SrCu₂Al (space group R3m) by DFT-r2SCAN → interband ε2 (3 eV) 3.3, interband ε2 (5 eV) 4.0